DFT results

Compound  Space group  Method  Result
Ba2Au3Sn4As  P-4m2  vdW-DF-cx  unit cell volume 260.5 Å³; number of atoms in the cell 10; volume per atom 26.05 Å³
Cu2SO  Fmmm  PBEsol  unit cell volume 444.9 Å³; number of formula units Z 8
Pb3ZrSn2O9  Cm  PBEsol  unit cell volume (30 atoms) 420.9 Å³; volume per atom 14.03 Å³
LaH2Br  R-3m  HSE06+D3  unit cell volume (hexagonal axes) 448.8 Å³; number of formula units Z 6; volume per atom 18.70 Å³
LuAgSeTe  R-3m  PBEsol  unit cell volume (hexagonal axes, 24 atoms) 606.8 Å³
Li-Pt-Ga compound LiPtGa  P63/mmc  r²SCAN  unit cell volume (Z = 2) 80.22 Å³
LiSr2PdH5  Pmmm  r²SCAN  unit cell volume 112.5 Å³; number of atoms in the cell 9
Mg4BeSe5  I-4  r2SCAN+rVV10  unit cell volume (Z = 2) 479.8 Å³
HgBe7Te8  Pm  PBEsol  unit cell volume (Z = 1) 376.4 Å³; volume per atom 23.52 Å³
Rh-Ni-Al compound Rh2NiAl3  P4/mmm  SevenNet-l3i5 (machine-learned potential)  unit cell volume 79.04 Å³; number of atoms in the cell 6
vanadium technetium selenide VTcSe4  Cm  r2SCAN+rVV10  unit cell volume 243.4 Å³; number of formula units Z 2
Pb-Pd-Bi compound PbPd6Bi  P4/mmm  PET-MAD-S 1.6 (machine-learned potential)  unit cell volume (Z = 1) 137.3 Å³; volume per atom 17.17 Å³